Computed values

Formula	Symmetry	Case	Functional	Binding energy for single-H insertion [eV]	Partial atomic volume of a single added H atom [Å3]	Change in total magnetic moment of the cell on adding one H atom [Bohr magnetons]
Mg22Y6Li	#160	H interstitial	r2SCAN	0.86	0.2	0.00